Computed values

## erbium vanadate (ErVO4) [I41/amd]
BLYP results
conventional cell volume: 328.1 Å³
number of atoms in the cell: 24
volume per atom: 13.67 Å³

## MgPd5P4 [P4/mmm]
r2SCAN+rVV10 results
conventional cell volume (10 atoms): 155.4 Å³
volume per atom: 15.54 Å³

## ErMo3 [P4/n]
r2SCAN results
conventional cell volume (80 atoms): 1561 Å³
volume per atom: 19.51 Å³

## Ca2YSiO [Pnma]
r2SCAN results
conventional cell volume (20 atoms): 409.0 Å³

## YTiSb [P4/nmm]
r2SCAN+rVV10 results
conventional cell volume: 139.1 Å³
number of atoms in the cell: 6

## Bi2(TeO3)3 [P21/c]
HSEsol results
conventional cell volume (Z = 4): 931.8 Å³

## In4Al4Se3S5 [Pm]
r2SCAN+rVV10 results
conventional cell volume: 401.4 Å³
number of formula units Z: 1
volume per atom: 25.09 Å³

## PtAg5 [C2/m]
EAM (force field) results
conventional cell volume (Z = 2): 195.6 Å³

## germanium monoselenide (GeSe) [R-3m]
r2SCAN+D4 results
conventional cell volume (hexagonal axes): 287.9 Å³
number of atoms in the cell: 12
volume per atom: 23.99 Å³

## terbium orthovanadate (TbVO4) [I41/amd]
vdW-DF-cx results
conventional cell volume: 321.1 Å³
number of formula units Z: 4

## Ba2ZnNiO5 [Pmc21]
r2SCAN+U results
conventional cell volume (Z = 4): 527.4 Å³

## Cs2RbGaO3 [C2/m]
r2SCAN results
conventional cell volume: 627.2 Å³
number of formula units Z: 4

## SiSn [P3m1]
PBE results
conventional cell volume (8 atoms): 223.2 Å³
volume per atom: 27.90 Å³

## Na2NiGa6Al20O41 [Cm]
r2SCAN results
conventional cell volume (Z = 2): 1375 Å³
volume per atom: 9.820 Å³

## ZnHfN2 [Pna21]
r2SCAN results
conventional cell volume: 213.9 Å³
number of formula units Z: 4

## Al4P3Bi [I-42m]
PBEsol results
conventional cell volume: 364.4 Å³
number of atoms in the cell: 16
volume per atom: 22.77 Å³